Simulation summary

Calculations on monoclinic Cu4Ag2Au5 [C2/m] with DFT (r2SCAN) yield a zz component of the Ag electric-field-gradient tensor in its principal axis system of -2.18 ×10²¹ V/m² and a η_Q(Ag) of 0.38.

With DFT (r2SCAN), we obtain for hexagonal Rb3GdSc2O6(0001) [P63/mcm] (remark: may be polar) an E_surf of 2.07 J/m^2.

Calculations on orthorhombic Hf2GeTiO8 [Cmm2] (with the lattice vectors of Hf2ZrTiO8) with r2SCAN+D3(BJ)-ATM (remark: without LO-TO splitting) yield a maximum zone-center phonon frequency (no LO-TO splitting) of 740 1/cm.

Calculations on orthorhombic CaAl2Se4 [Cccm] with DFT (r2SCAN) yield an elastic shear modulus of 21 GPa and a modulus of elasticity of 53 GPa.

With DFT-PBEsol, we obtain for tetragonal ordered ZnS0.5Se0.5 [P-4m2] (pressure: 4.5 GPa) (remark: doubtful: the pseudopotential, basis or grid may have caused an error) a lowest q = 0 optical phonon frequency ν_opt (minus sign if imaginary) of 53.23 1/cm.

With hybrid DFT (HSE06), we obtain for K4Na2BiSb [P-6m2] a calculated band gap of 0.65 eV.

Calculations on orthorhombic Ba3OTe2 [Pnma] (at T = 600 K) with r2SCAN+rVV10 yield an ω at 50% κ_ph accumulation (100 nm grains) of 36 1/cm and an ω at 90% κ_ph accumulation (100 nm grains) of 107 1/cm.

Calculations on monoclinic lithium europium tetraphosphate [C2/c] (at T = 300 K) with DFT (r2SCAN) yield a single-grain lattice thermal conductivity κ_l (a axis, 100 nm grain) of 2.1 W/(m K), a b-axis κ_ph within one 100 nm crystallite of 2.1 W/(m K) and an intragranular κ_lat along the c axis (grain size 100 nm) of 1.7 W/(m K).

Calculations on YMnNi4 [Cmmm] with DFT (r2SCAN) yield a net spin moment of 0.81 μ_B/atom.

With r2SCAN+rVV10, we obtain for triclinic C13H32Br2N2O2 [P1] a m_e* of 0.80 m0.

With r2SCAN+U, we obtain for La8HoCu7O24 [Pm-3m] a volume per atom of 11.8 Å3/atom.

With r2SCAN+rVV10, we obtain for cubic Fr2AgGaCl6 [Fm-3m] a m_e* of 0.30 m0.